Simulation summary

r2SCAN gives Sn2Al3FeY3 in P-62m, #189 a unit-cell volume (9 atoms) of 193.9 Å³.
PBE+D3(BJ) gives Li2ClI in P4mm, #99 a cell volume V of 89.34 Å³ and a number of atoms in the cell of 4.
r2SCANh gives Sn3GeS4 in R3, #146 a volume of the conventional unit cell (hexagonal axes) of 4779 Å³, a number of formula units Z of 24 and a volume per atom of 24.89 Å³.
TM gives AlScN2 in Pmc2_1, #26 a unit-cell volume of 95.67 Å³ and a number of atoms in the cell of 8.
r2SCAN predicts that Ag2SrSiTe3Se in P1, #1 has a unit-cell volume of 237.1 Å³ and a number of atoms in the cell of 8.
r2SCAN+rVV10 predicts that C11H10O2 in P-1, #2 has a volume of the conventional unit cell of 414.0 Å³, a number of formula units Z of 2 and a volume per atom of 9.000 Å³.
HSE06 gives Sn2Cs4Br3ClI4 in C2/m, #12 a cell volume of 1305 Å³, a number of atoms in the cell of 28 and a volume per atom of 46.60 Å³.
MACE-MPA-0 (machine-learned potential) gives PtIrGeSi in Pmn2_1, #31 a unit cell volume (8 atoms) of 124.6 Å³.
HSE06 predicts that Ba2YAgO4 in P4/mmm has a unit cell volume (Z = 1) of 160.9 Å³ and a volume per atom of 20.11 Å³.
optB88-vdW predicts that Heusler AlTiCo2 has a volume of the conventional unit cell (16 atoms) of 196.6 Å³ and a volume per atom of 12.29 Å³.
PBEsol gives Cu3FeF7 in Cmmm, #65 a volume of the unit cell of 260.1 Å³, a number of formula units Z of 2 and a volume per atom of 11.82 Å³.
r2SCAN predicts that CdCs6F8 in R-3, #148 has a unit-cell volume (hexagonal axes, Z = 3) of 1084 Å³.
r2SCAN gives ThGeSe in I4/mmm, #139 a volume of the unit cell of 291.0 Å³ and a number of formula units Z of 4.
r2SCAN+rVV10 predicts that NaPbIrH6 in P3m1 has a unit cell volume (Z = 1) of 99.97 Å³.
r2SCANh gives Pb5Hf4ZrO15 in R3c a unit cell volume (hexagonal axes) of 2146 Å³ and a number of atoms in the cell of 150.
BEEF-vdW predicts that RuLu2P in Amm2, #38 has a cell volume V of 158.4 Å³ and a number of formula units Z of 2.
HSE06 predicts that GaAl4NPAs3 in Cm, #8 has a unit-cell volume of 389.6 Å³ and a number of formula units Z of 2.
r2SCAN gives WTaTi2C4 in P2/m, #10 a unit cell volume of 83.28 Å³ and a number of atoms in the cell of 8.
PET-MAD-S 1.6+D3(BJ) (machine-learned potential) gives BaSiCl6 in Fm-3m a unit cell volume (Z = 4) of 1139 Å³ and a volume per atom of 35.60 Å³.
MACE-MPA-0 (machine-learned potential) gives TiTa2Mo5 in I4/mmm a cell volume of 261.9 Å³, a number of formula units Z of 2 and a volume per atom of 16.37 Å³.
r2SCAN gives Ti4GeSiN2 in P-6m2 a volume of the conventional unit cell (8 atoms) of 100.4 Å³ and a volume per atom of 12.55 Å³.
r2SCAN predicts that MoLi5O5 in C2/m, #12 has a unit-cell volume of 409.6 Å³ and a number of formula units Z of 4.
r2SCAN predicts that Ta4Hg2C3 in P-3m1 has a unit cell volume of 127.7 Å³, a number of formula units Z of 1 and a volume per atom of 14.19 Å³.
r2SCAN predicts that Al12Mg16Th in I-43m, #217 has a unit cell volume of 1158 Å³, a number of formula units Z of 2 and a volume per atom of 19.97 Å³.